## Sr<sub>3</sub>Ir<sub>2</sub>Ga<sub>2</sub> (Pbcm)
r2SCAN results
DOS(E<sub>F</sub>): 0.37 per eV per atom

## K<sub>2</sub>(SH)I (P2<sub>1</sub>/m)
r²SCAN+rVV10 shifted to the HSE06 gap results
refractive index in the long-wavelength limit: 1.71
clamped-ion dielectric permittivity ε(∞): 2.94
n at 589 nm: 1.75
optical anisotropy Δn in the long-wavelength limit: 0.005
birefringence at a wavelength of 589 nm: 0.007
ν<sub>d</sub>: 28

## Ti8Nb2Rh (C2/m)
r2SCAN results
average Bader volume per Ti atom: 13.7 Å3
average Bader volume per Nb atom: 24.1 Å3
average Bader volume per Rh atom: 27.4 Å3

## CaRhZn<sub>2</sub> (R3m)
r2SCAN results
density of states N(E) averaged over approximately E<sub>F</sub> ± 0.2 eV: 0.468 states/eV per atom
average v<sub>F</sub>: 4.757 10⁵ m/s
isotropically averaged Drude plasma energy: 4.651 eV
in-plane Drude plasma frequency: 5.300 eV
c-axis Drude plasma frequency: 2.952 eV
direction-averaged ρλ: 14.94 10⁻¹⁶ Ω m²